First-principles data

Crystal  Symmetry  Theory  Sn 5p PDOS per atom integrated over occupied states  Sn 5p-band center vs. E_F (occupied states) [eV]
tetragonal Ag3Au4Sn  I4/mmm  r2SCAN  2.9  -4.14